DFT results

With r2SCAN+rVV10, we obtain for Rb2Ti5O8N2 (Cm) a cell volume V (Z = 2) of 433.8 Å³. Calculations on In4As2S3 (Cmc2_1) with r2SCAN+rVV10 yield a cell volume V of 1002 Å³ and a number of formula units Z of 4. With r2SCAN, we obtain for intermetallic Ti4In3 (P6/mmm) a volume of the conventional unit cell (7 atoms) of 133.0 Å³ and a volume per atom of 19.00 Å³. Calculations on the zirconium palladium selenide ZrPdSe4 (P2/m) with rev-vdW-DF2 yield a conventional cell volume (Z = 1) of 135.6 Å³. Calculations on the zirconium titanium hydride ZrTiH2 (Pmm2) with PBE yield a cell volume V of 138.6 Å³, a number of formula units Z of 3 and a volume per atom of 11.55 Å³. With MACE-MPA-0 (machine-learned potential), we obtain for Nb8Ag3Pd (C2/m) a unit-cell volume of 425.4 Å³ and a number of formula units Z of 2. Calculations on the platinum palladium silicide PtPdSi2 (P2_1/m) with SevenNet-l3i5 (machine-learned potential) yield a unit cell volume of 122.6 Å³, a number of atoms in the cell of 8 and a volume per atom of 15.32 Å³. With optPBE-vdW, we obtain for intermetallic Ru2RhAl (P4/mmm) a cell volume (Z = 1) of 56.42 Å³. With r2SCAN+D3(BJ), we obtain for Hf3S5Se (Cm) a cell volume of 409.1 Å³ and a number of formula units Z of 2. Calculations on the magnesium thallium nitride MgTl2N2 (R-3m) with PBE+D3 yield a volume of the conventional unit cell (hexagonal axes) of 242.5 Å³ and a number of atoms in the cell of 15. Calculations on the zirconium titanium silicide ZrTiSi2 (Cmmm) with LDA yield a unit cell volume of 124.4 Å³, a number of formula units Z of 2 and a volume per atom of 15.55 Å³. Calculations on the strontium telluride SrTe2 (C2/c) with PBEsol+D3 yield a volume of the conventional unit cell (12 atoms) of 402.3 Å³ and a volume per atom of 33.52 Å³.